DFT (r2SCAN) gives the La-Ni-Sn compound La2NiSn (space group Pnma, #62) an ε_2 at 0.5 eV excluding the intraband (Drude) term of 35, an ε_2 at 0.75 eV excluding the intraband (Drude) term of 33, an ε_2 at 1 eV excluding the intraband (Drude) term of 30, an ε_2 at 1.25 eV excluding the intraband (Drude) term of 27, an ε_2 at 1.5 eV excluding the intraband (Drude) term of 24 and an ε_2 at 2 eV excluding the intraband (Drude) term of 18. DFT (r2SCAN) predicts that SrIn6 (space group P4/nbm) has an ε_2 at 0.5 eV excluding the intraband (Drude) term of 81, an ε_2 at 0.75 eV excluding the intraband (Drude) term of 46, an ε_2 at 1 eV excluding the intraband (Drude) term of 38, an ε_2 at 1.25 eV excluding the intraband (Drude) term of 43, an ε_2 at 1.5 eV excluding the intraband (Drude) term of 39 and an ε_2 at 2 eV excluding the intraband (Drude) term of 33. DFT (r2SCAN) gives the calcium hafnium platinum arsenide Ca2HfPt7As3 (space group I-4m2, #119) an ε_2 at 0.5 eV excluding the intraband (Drude) term of 27, an ε_2 at 0.75 eV excluding the intraband (Drude) term of 32, an ε_2 at 1 eV excluding the intraband (Drude) term of 30, an ε_2 at 1.25 eV excluding the intraband (Drude) term of 27, an ε_2 at 1.5 eV excluding the intraband (Drude) term of 25 and an ε_2 at 2 eV excluding the intraband (Drude) term of 18. DFT (r2SCAN) predicts that the Mg-Ag-Zn compound MgAg6Zn (space group P-6m2, #187) has an ε_2 at 3 eV excluding the intraband (Drude) term of 2.2 and an ε_2 at 5 eV excluding the intraband (Drude) term of 3.8. DFT (r2SCAN) gives the yttrium iron nickel carbide Y2FeNiC (space group P4/mmm, #123) an ε_2 at 0.5 eV excluding the intraband (Drude) term of 39, an ε_2 at 0.75 eV excluding the intraband (Drude) term of 29, an ε_2 at 1 eV excluding the intraband (Drude) term of 25, an ε_2 at 1.25 eV excluding the intraband (Drude) term of 22, an ε_2 at 1.5 eV excluding the intraband (Drude) term of 18 and an ε_2 at 2 eV excluding the intraband (Drude) term of 17. DFT (r2SCAN) gives Au1 C2 Ge1 Sc4 (space group P-6m2, #187) an ε_2 at 3 eV excluding the intraband (Drude) term of 9.9 and an ε_2 at 5 eV excluding the intraband (Drude) term of 6.2. DFT (r2SCAN) gives the calcium palladium phosphide Ca2Pd2P (space group Immm, #71) an ε_2 at 0.5 eV excluding the intraband (Drude) term of 1.3, an ε_2 at 0.75 eV excluding the intraband (Drude) term of 3.8, an ε_2 at 1 eV excluding the intraband (Drude) term of 7.5, an ε_2 at 1.25 eV excluding the intraband (Drude) term of 10, an ε_2 at 1.5 eV excluding the intraband (Drude) term of 8.6 and an ε_2 at 2 eV excluding the intraband (Drude) term of 21. DFT (r2SCAN) gives Be1 Cu2 Ge1 Se4 (space group I-42m, #121) an ε_2 at 3 eV excluding the intraband (Drude) term of 3.0 and an ε_2 at 5 eV excluding the intraband (Drude) term of 8.9. DFT (r2SCAN) gives Mo3Pt2N (space group P4132) an ε_2 at 0.5 eV excluding the intraband (Drude) term of 151, an ε_2 at 0.75 eV excluding the intraband (Drude) term of 77, an ε_2 at 1 eV excluding the intraband (Drude) term of 70, an ε_2 at 1.25 eV excluding the intraband (Drude) term of 51, an ε_2 at 1.5 eV excluding the intraband (Drude) term of 52 and an ε_2 at 2 eV excluding the intraband (Drude) term of 39. DFT (r2SCAN) gives the Sc-Fe-Ir compound ScFeIr (space group Imma, #74) an ε_2 at 0.5 eV excluding the intraband (Drude) term of 49, an ε_2 at 0.75 eV excluding the intraband (Drude) term of 50, an ε_2 at 1 eV excluding the intraband (Drude) term of 40, an ε_2 at 1.25 eV excluding the intraband (Drude) term of 28, an ε_2 at 1.5 eV excluding the intraband (Drude) term of 29 and an ε_2 at 2 eV excluding the intraband (Drude) term of 25. DFT (r2SCAN) gives Zr3Ni6Zn2 (space group Im-3m) an ε_2 at 3 eV excluding the intraband (Drude) term of 12 and an ε_2 at 5 eV excluding the intraband (Drude) term of 7.9. DFT (r2SCAN) gives the Sc-Pt-In compound Sc2Pt3In (space group P-3m1, #164) an ε_2 at 3 eV excluding the intraband (Drude) term of 6.5 and an ε_2 at 5 eV excluding the intraband (Drude) term of 12.